compound & symmetry & system & method & remark & result \\
\hline
hexagonal MoSe2(0001) grown on rhombohedral MgB9N(10-11), coincidence cell 2 & - & - & r²SCAN+rVV10 with HSE06 band edges & - & valence offset (film less substrate) -0.0427 eV; conduction offset (film less substrate) -0.995 eV \\
LiGa2SbO6 & C2/c & - & r2SCAN meta-GGA & - & energy above hull 40 meV/atom; cohesive energy 4.63 eV/atom; density 5.46 g/cm³; formation energy with spin-orbit coupling -1.936 eV/atom \\
Mn3O2F4 & P42/mnm & at 600 K & r²SCAN+U & - & median free path (heat carriers) 8.4 nm; median speed (heat carriers) 3.1 km/s; median lifetime (heat carriers) 2.2 ps \\
RhTeCl & C2/m & - & r²SCAN+rVV10 & - & electron mass (along b) 0.45 m_e; electron mass (at 6° from the normal to the ab plane) 0.46 m_e; electron mass (at 6° from a) 0.82 m_e \\
AuNb2Sn & P4/mmm & - & r2SCAN meta-GGA & - & field gradient Vzz (Nb) -6.33 ×10²¹ V/m²; field gradient's asymmetry (Nb) 0.77; quadrupole coupling size (Nb) 49.0 MHz; highest NQR line (Nb) 7.76 MHz; field gradient Vzz (Sn) -15.7 ×10²¹ V/m²; field gradient's asymmetry (Sn) 0.00 \\
In2SSnTe4 & P1 & - & r2SCAN meta-GGA & doubtful: it relaxed to a cell whose proportions differ from the given one's by over 8% & bulk modulus 13 GPa \\
CeI6Mg & P-31m & - & r²SCAN+rVV10 & - & quadrupole coupling size (I) 288 MHz; highest NQR line (I) 79.6 MHz \\
P2Ru2Yb & I4/mmm & - & r2SCAN meta-GGA & - & rms displacement along one axis at 0 K (Yb) 0.034 Å; rms displacement along one axis at 0 K (Ru) 0.032 Å; rms displacement along one axis at 0 K (P) 0.044 Å \\
C15H9BrCl2O & P-1 & - & HSE06 hybrid DFT & - & calculated band gap 2.9 eV \\
B4MnW3 & Pmm2 & - & r2SCAN meta-GGA & - & unscreened plasma energy of free electrons 4.94 eV; least unscreened plasma energy over polarisations 4.43 eV; plasmonic quality −ε1/ε2 at 633 nm 0.03; sunlight absorbed by an opaque piece 39 %; daylight through a 10 nm film 20 %; width of hyperbolic range 0.00 eV \\
TbIG (Tb3Fe5O12) & Ia-3d & - & DFT (PBEsol) & 4f levels left out & calculated band gap 0.4 eV \\
C7H10O5 & P1 & - & rVV10 & without LO-TO splitting & top optical phonon 3118 cm⁻¹ \\